First-principles data

Formula, Symmetry, Functional, Result
praseodymium orthoarsenate, "I41/a, No. 88", MACE-MPA-0+D3(BJ) (machine-learned potential), volume of the unit cell 314.8 Å³; number of atoms in the cell 24
Na2Cu4S3, "C2/m, No. 12", r2SCAN, volume of the unit cell 587.9 Å³; number of formula units Z 4; volume per atom 16.33 Å³